{"compound": "C10H24Cu2N4O8", "space_group": "P-1, triclinic", "system": "at 0.5 GPa", "method": "rVV10", "remark": "not the ground state", "lowest zone-centre optic mode frequency (negative when imaginary) [cm^-1]": 61.66}
{"compound": "BaAl2Te4", "space_group": "Cccm, orthorhombic", "method": "r2SCAN+rVV10", "electron effective mass along [100] [mₑ]": 0.31, "electron effective mass along c [mₑ]": 0.34, "me* along b [mₑ]": 0.36}